formula & symmetry & method & result \\
\hline
CaCu2Te2 & P-3m1 & r2SCAN+rVV10 & unit cell volume (5 atoms) 117.3 Å³; volume per atom 23.47 Å³ \\
Ge3C & Cm & PET-OMAD-S (machine-learned potential) & unit cell volume 268.8 Å³; number of formula units Z 4 \\
Zr4FeAg & P4/mcc & PET-OMat-S (machine-learned potential) & unit cell volume 242.4 Å³; number of formula units Z 2 \\
Zr$_2$TaC$_2$ & C2/c, monoclinic & HSE & unit cell volume (Z = 4) 292.6 Å³ \\
ZrPb$_3$ & I4/mmm, tetragonal & SCAN & unit cell volume 210.9 Å³; number of atoms in the cell 8 \\
Ti$_3$Sn & Pm-3m, cubic & r2SCAN+rVV10 & unit cell volume (Z = 1) 72.96 Å³ \\
L12-ordered Au$_3$Cu & - & r²SCAN & unit cell volume (4 atoms) 64.55 Å³ \\
GdCo$_2$Ge$_2$ & I4/mmm, tetragonal & r²SCAN & unit cell volume 157.2 Å³; number of formula units Z 2 \\
PbZn3SSe3 & Cm & r2SCAN50+SOC & unit cell volume 390.5 Å³; number of formula units Z 2 \\
olivine Mg$_2$GeO$_4$ & - & r2SCAN+rVV10 & unit cell volume 301.8 Å³; number of formula units Z 4 \\
AuInSn & Ima2, orthorhombic & GGA-PBEsol & unit cell volume 268.1 Å³; number of formula units Z 4; volume per atom 22.35 Å³ \\
MnFeAs$_2$O$_6$ & Cm, monoclinic & MACE-MPA-0 (machine-learned potential) & unit cell volume 273.4 Å³; number of atoms in the cell 20; volume per atom 13.67 Å³ \\
PdSn$_4$ & Ccce, orthorhombic & GGA-PBE & unit cell volume 508.2 Å³; number of atoms in the cell 20; volume per atom 25.41 Å³ \\
Cs$_2$GaH$_4$I & P2$_1$/m, monoclinic & r²SCAN & unit cell volume (Z = 2) 415.7 Å³ \\
Mg3Zn3GaAl3O12 & Cm & GGA-PBE & unit cell volume (44 atoms) 483.6 Å³ \\
Mo$_4$SSe$_3$Te$_4$ & P3m1, trigonal & PET-OMat-S+D3(BJ) (machine-learned potential) & unit cell volume 259.1 Å³; number of formula units Z 1 \\